Calculated properties

rhombohedral CaGeF (R-3m, rhombohedral) by r2SCAN -> energy above hull 55 meV/atom, cohesive energy 4.63 eV/atom, density 3.98 g/cm³
trigonal Al<sub>6</sub>PAs<sub>2</sub>Sb<sub>3</sub> (P3m1, trigonal) by SCAN+rVV10 -> volume 25 Å³ per atom
tetragonal Mo<sub>5</sub>Si<sub>3</sub>(100)/tetragonal NbAs(001) interface by r²SCAN+rVV10 -> shortest distance across 2.54 Å
monoclinic RbAmGeS<sub>4</sub> (P2<sub>1</sub>, monoclinic) by r²SCAN+rVV10 -> energy above hull 0.0 meV/atom, cohesive energy 4.16 eV/atom, density 4.72 g/cm³, formation energy with spin-orbit coupling -1.344 eV/atom
tetragonal Cu<sub>2</sub>BeSiSe<sub>4</sub> (I-4, tetragonal) by HSE06 -> calculated band gap 2.4 eV
tetragonal Ti<sub>3</sub>WNi<sub>2</sub> (P4/mmm, tetragonal) by r2SCAN -> unscreened plasma energy of free electrons 4.50 eV, least unscreened plasma energy over polarisations 3.78 eV, lowest plasmon 14.27 eV, sunlight absorbed by an opaque piece 40 %, daylight through a 10 nm film 21 %, width of hyperbolic range 0.00 eV
monoclinic InGaAlP<sub>3</sub> (Cm, monoclinic) by PBEsol -> volume 22 Å³ per atom
P43212 ZnP2(001) on P-3m1 Nd2O3(01-11) by r²SCAN+rVV10 -> work of separation 0.680 J/m², shortest distance across 1.97 Å, interface dipole 0.920 eV
La₂YSnC (P4/mmm) by r2SCAN -> calculated band gap 0.0 eV
triclinic HfC<sub>2</sub>O<sub>5</sub> (P-1, triclinic) by r²SCAN+rVV10 -> density 4.64 g/cm³, energy above competing phases 93 meV/atom, cohesive energy 6.68 eV/atom, states at Fermi level 0.01 per eV per atom
orthorhombic RbSm<sub>2</sub>Ag<sub>3</sub>Se<sub>5</sub> (Cmcm, orthorhombic) by r²SCAN+rVV10 -> vibrational free energy (50 K) 19 meV/atom, vibrational free energy (100 K) 12 meV/atom, vibrational free energy (200 K) -17 meV/atom, vibrational free energy (298 K) -57 meV/atom, vibrational free energy (600 K) -224 meV/atom, vibrational free energy (1000 K) -507 meV/atom
monoclinic KZnInCl<sub>4</sub> (P2<sub>1</sub>/m, monoclinic) by r²SCAN+rVV10 -> elastic constant (C46) -1.4 GPa
double perovskite Ca<sub>3</sub>WO<sub>6</sub>(010)/rhombohedral BiAlO<sub>3</sub>(11-20) by r²SCAN+rVV10 with HSE06 band edges -> valence offset (film less substrate) -0.824 eV, conduction offset (film less substrate) 0.116 eV
rhombohedral ordered Zr<sub>0.5</sub>Ti<sub>0.5</sub>VN<sub>2</sub> (R-3m, rhombohedral), P<sub>N</sub> (next to 3 Ti and 3 Zr), dopant: P, 12.5% by r2SCAN -> lattice constant a 3.066 Å, lattice constant c 61.04 Å, mean distance from the doped site to its 6 nearest neighbours 2.574 Å, change in volume per atom 7.036 %
VO2 (Pca21) by r²SCAN+U -> mean Bader basin volume (V) 6.9 Å³, mean Bader basin volume (O) 11.2 Å³
monoclinic TiSnPtS<sub>6</sub> (Cm, monoclinic), free-standing 2D crystal, number of layers: 1 by HSE06 (remark: doubtful: it includes the strain energy of another functional's geometry) -> formation energy -0.8 eV per atom